Computed values

With r2SCAN, we obtain for cubic BaSrCaRuO6 [F-43m] (remark: not the ground state) a net moment of 2.0 μB/formula unit.
With r2SCAN+rVV10, we obtain for ScRhTe [F-43m] a total spin moment of 0.00 μB/formula unit.
With vdW-DF-cx, we obtain for ThCr2Si2-type Co2TlS2 (remark: other calculations of this phase find no net moment) a net moment per formula unit of 1.63 μB.
Calculations on tetragonal Mo4Ni3Ga2 [I4/mmm] with PBE yield a magnetic moment of 0.00 μB per formula unit.
Calculations on trigonal FeWS3Se [P3m1] with LDA (remark: another spin order may be lower) yield a magnetic moment of 1.65 μB/formula unit.
Calculations on LiCd2Te2F13 [C2] with r2SCAN+D4 yield a magnetic moment of 0.00 μB per formula unit.
Calculations on orthorhombic CaPtGa [Pnma] with r2SCAN yield a net magnetic moment of 0.00 μB/formula unit.
With PBE+U, we obtain for CaCo3Ir4O12 [Im-3] (remark: another spin order may be lower) a total magnetization of 5.08 μB per formula unit.
With r2SCAN+rVV10, we obtain for trigonal KNaAs2Te2O12 [P-3] a magnetic moment per formula unit of 0.00 μB.
Calculations on tetragonal RbMnSb [P4/nmm] with vdW-DF-C09 yield a total magnetization of 0.00 μB per formula unit.
Calculations on Li2CoCrF7 [C2/m] with PBE+U (remark: another spin order may be lower) yield a magnetic moment of 3.00 μB per formula unit.
Calculations on trigonal K2SO3 [P-3m1] with r2SCAN+rVV10 yield a net magnetic moment of 0.00 μB/formula unit.
Calculations on rhombohedral Y2Zn2Te [R-3m] with r2SCAN yield a total magnetic moment per formula unit of 0.00 μB.
With r2SCAN+rVV10, we obtain for tetragonal Li4Ba2InSb3 [P-4m2] a magnetic moment of 0.83 μB per formula unit.
Calculations on CdCl2-type NiCl2 [R-3m] with PBE yield a magnetic moment of 2.00 μB per formula unit.
With r2SCAN+rVV10, we obtain for triclinic C30H40CoN6 [P-1] a magnetic moment of 1.00 μB per formula unit.
With HSEsol, we obtain for orthorhombic K2NaTlAs2 [Ibam] a magnetic moment per formula unit of 0.00 μB.
With vdW-DF-C09, we obtain for BiFeO3 [R3m] a total magnetic moment per formula unit of 0.00 μB.
With PBEsol, we obtain for triclinic InFeCl6 [P-1] a magnetic moment of 0.00 μB per formula unit.
With r2SCAN, we obtain for monoclinic LiMg5Sn5VN12 [Pc] a net magnetic moment of 0.00 μB/formula unit.
Calculations on triclinic AgGa24B7N32 [P1] with r2SCAN (remark: the magnetic order is undecided) yield a total spin moment of 2.00 μB per formula unit.
With r2SCAN+rVV10, we obtain for trigonal CrV2Se4S2 [P3m1] a magnetic moment of 0.05 μB per formula unit.
Calculations on CaHoPd2 [Fm-3m] with PBEsol (remark: not the ground state) yield a total magnetization of 3.64 μB per formula unit.
Calculations on monoclinic CuZn2IrO6 [P21/c] with r2SCAN yield a magnetic moment of 0.00 μB per formula unit.
Calculations on tetragonal CsOH·2H2O [P4mm] with r2SCAN yield a magnetic moment of 0.00 μB per formula unit.
With r2SCAN, we obtain for tetragonal Be4ZnSiC4 [P-4m2] a total magnetic moment of 0.00 μB/formula unit.
Calculations on Cd3FeSe4 [P-4m2] with r2SCAN yield a magnetic moment per formula unit of 0.00 μB.
Calculations on cubic NaTaN2 [Fd-3m] with r2SCAN yield a net moment of 0.00 μB/formula unit.
Calculations on KAsO2 [Pbcm] with r2SCAN+rVV10 yield a magnetic moment per formula unit of 0.00 μB.
With r2SCAN, we obtain for orthorhombic SrRh2B2 [Fddd] a magnetic moment of 0.00 μB per formula unit.
With r2SCAN, we obtain for Li2Hg2In [P4/mbm] a magnetic moment of 0.00 μB/formula unit.
With r2SCAN+D4, we obtain for triclinic As2I4·H2O [P1] a total spin moment of 0.00 μB/formula unit.